C₉H₁₈N₂O₃S (P-1) was studied in r2SCAN+rVV10, where its hole mass 2° off the a-axis equals 15 m_0.
Within r2SCAN+rVV10, C20H24CuN2O4 (P-1) is found to have an effective mass of holes in the [110] direction of 2.0 m_0.
Ag₂TlKBr₆ (R3) was studied in r2SCAN+rVV10, where its hole eff. mass (ab plane) equals 1.9 m_0 and its hole effective mass along [001] equals 1.2 m_0.
Within r2SCAN+rVV10, ScBe₂KCl₈ (R-3) is found to have a hole eff. mass (ab plane) of 3.5 m_0.
Within r2SCAN, Mo₂EuNaO₈ (I-4) is found to have a hole eff. mass (ab plane) of 3.1 m_0 and a hole effective mass along [001] of 11 m_0.
Within r2SCAN+rVV10, RhI₂Br (C2/m) is found to have a b-axis hole mass m_h,b of 1.8 m_0, a hole effective mass along [001] of 2.4 m_0 and an effective mass of holes normal to the (100) plane of 3.1 m_0.
Within r2SCAN+rVV10, AlAuAt₄ (I-4) is found to have a hole eff. mass (ab plane) of 1.1 m_0 and a hole effective mass along [001] of 1.1 m_0.
Within r2SCAN+rVV10, Li2CaNpCl8 (P-1) is found to have a hole effective mass at 12° from the b axis of 16 m_0 and an effective mass of holes at 14° to the ab-plane normal of 34 m_0.
Within r2SCAN, Sm3FeAlS7 (P63) is found to have a hole eff. mass (ab plane) of 18 m_0 and a hole effective mass along [001] of 1.7 m_0.
Within r2SCAN, Pu₂CuCaO₈ (Cmmm) is found to have a hole effective mass along [001] of 2.2 m_0, a b-axis hole mass m_h,b of 6.3 m_0 and an a-axis hole effective mass of 47 m_0.
C₁₅H₁₄N₂O₃ (C2/c) was studied in r2SCAN+rVV10, where its b-axis hole mass m_h,b equals 2.9 m_0.
Within r2SCAN+rVV10, Al₂HgCl₈ (C2/c) is found to have a hole mass 18° off the a-axis of 4.6 m_0, a b-axis hole mass m_h,b of 5.5 m_0 and an effective mass of holes at 18° to the ab-plane normal of 7.9 m_0.